PET-OMAD-S (machine-learned potential) predicts that trigonal TaNbSi (space group P3m1, no. 156) has a ΔH_f of -0.05 eV/atom.

DFT (PBE) predicts that wurtzite BeO (space group P63mc) has a ΔH_f of -2.70 eV/atom. Experiment gives BeO (P63mc) a formation enthalpy of -599.13 kJ/mol (hexagonal, 298 K).